Task: estimate the r2SCAN+rVV10 result for I-42d AgInS2(110) on I-42d AgAlSe2(110), fit 2 (remark: not checked against measurements).
Answer: valence band offset ΔEv (positive if lower in AgAlSe2) 0.00 eV and conduction band offset ΔEc (positive if lower in AgAlSe2) -0.99 eV

Task: estimate the r2SCAN result for Pt3Zn2Ga (space group #164).
Answer: imaginary part of the interband dielectric function at 3 eV 8.2 and imaginary part of the interband dielectric function at 5 eV 5.9